First-principles data

Calculations on calcium nitride (Ca₃N₂) in C2/m with derived from the RPA on formation and cohesion (on PBEsol's orbitals) yield an E_form(RPA) normalised by the number of N atoms of -1.93 eV.